- K₂Pu₃S₆ in C2/m: r2SCAN+rVV10 E_hull 15 meV/atom, energy of cohesion 4.78 eV per atom, electronic DOS g(E_F) 0.47 per eV per atom, unenhanced Sommerfeld coefficient γ 12.1 mJ/(mol K²), density 5.28 g/cm³, DFT+SOC formation energy -1.926 eV per atom
- Sr₂TbCu₂GaO₇ in Ima2: r2SCAN phonon entropy at 50 K 22 J/(mol K), phonon entropy at 100 K 84 J/(mol K), phonon entropy at 200 K 208 J/(mol K), phonon entropy at 298 K 307 J/(mol K), phonon entropy at 600 K 510 J/(mol K), phonon entropy at 1000 K 670 J/(mol K)